According to r2SCAN+U shifted to the HSE06 gap, V4OF11 [No. 5] has a theoretical onset above band gap of 0.23 eV, an onset of direct absorption at 10 per μm of 2.59 eV, a direct absorption at 589 nm of 0.00 per μm and an efficiency of an ideal solar cell 0.5 μm thick by direct absorption of 15.7 %.
At the HSE06+SOC level, the GaSb0.5625As0.4375/Ga0.5625In0.4375As interface, (001) orientation, at the in-plane lattice constant of InP shows an electron barrier from the first layer into the second of -0.482 eV, a hole barrier from the first layer into the second of 0.417 eV, a theoretical first layer's gap of 0.693 eV and a theoretical second layer's gap of 0.627 eV.
According to r2SCAN with HSE06's shift, melt-quenched amorphous Te-Ge-Sb (38 at.% Ge and 15 at.% Sb, balance Te) (remark: a learned potential made the glass; this method failed a lab check: Tauc gap, between like materials) has a theoretical Tauc gap of 0.411 eV.
According to r2SCAN, the (001) surface of CaAgF5 [No. 2] (remark: perhaps lowered by a distortion) has a surface energy of 0.38 J/m².
At the r2SCAN level, InAlGa2As4 [No. 38] shows a volume of 24.2 Å³ per atom.
According to r2SCAN, Nb3Pd4Si4 [No. 71] has a density of states within about 0.4 eV of the Fermi level of 0.536 states/eV per atom, a shear modulus (Hill average) of 69.24 GPa, a Young's modulus (Hill average) of 185.0 GPa, a Poisson's ratio (Hill average) of 0.336, a longitudinal speed of sound in a polycrystal of 5.885 km/s and a transverse speed of sound in a polycrystal of 2.926 km/s.
According to r2SCAN, V6MoGe [Cmmm] has a field gradient Vzz (Mo) of 11.8 ×10²¹ V/m², a field gradient's asymmetry (Mo) of 0.35, a quadrupole coupling size (Mo) of 6.28 MHz, a highest NQR line (Mo) of 1.84 MHz, a field gradient Vzz (Ge) of -2.91 ×10²¹ V/m² and a field gradient's asymmetry (Ge) of 0.49.
At the r2SCAN level, TiTaNi [No. 70] shows a site moments (Ti) of 0.22 μB, a site moments (Ta) of -0.06 μB and a site moments (Ni) of -0.04 μB.
At the r2SCAN+rVV10 level, AuSn4Te5 [No. 139] shows a shear modulus of 23.9 GPa, a Young's modulus of 62.1 GPa, a Poisson ratio of 0.30, a density of 7.34 g/cm³, a hydrostatic bulk modulus of 51.5 GPa and a universal anisotropy index of 2.9.
According to r2SCAN, Rh10SnPb [No. 12] (+2% strain applied along the [100] axis) has a density of states within about 0.4 eV of the Fermi level of 1.200 states/eV per atom, an energy relative to the unstrained cell of 3.840 meV/atom and a uniaxial stress, positive in tension of 3.900 GPa.
According to r2SCAN, MgCdGe2P4 [No. 82] (remark: signs depend on the cell's orientation) has an electrons' part of the Pockels coefficient (r63) of -3.87 pm/V, an electrons' part of the Pockels coefficient (r41) of -3.76 pm/V, an electrons' part of the Pockels coefficient (r13) of -0.17 pm/V and an electrons' part of the Pockels coefficient (r51) of -0.17 pm/V.
According to r2SCAN, CuAu2Zn [No. 123] has a field gradient Vzz (Cu) of 0.72 ×10²¹ V/m², a field gradient's asymmetry (Cu) of 0.00, a quadrupole coupling size (Cu) of 3.85 MHz, a highest NQR line (Cu) of 1.93 MHz, a field gradient Vzz (Zn) of -0.55 ×10²¹ V/m² and a field gradient's asymmetry (Zn) of 0.00.
At the r2SCAN with HSE06 band edges level, F replacing S in Cu2InAlS4 [No. 121] (growth conditions most conducive to defect formation) shows a formation energy with Fermi level in mid gap of 1.67 eV.
At the r2SCAN+SOC level, Sr2GaPaO6 [No. 14] shows a valence spin splitting of 0.00 meV, a valence spin splitting coefficient α of 0.00 eV Å, a conduction spin splitting of 0.00 meV and a conduction spin splitting coefficient α of 0.00 eV Å.
According to HSE06, a randomly substituted solid solution of Cu0.25Ag1.75ZnSiS4 [No. 7] has a theoretical band gap of 2.92 eV.
At the r2SCAN level, Sc2Ni2Sn [No. 71] shows a mean interband ε2 from 800 to 2500 nm of 29.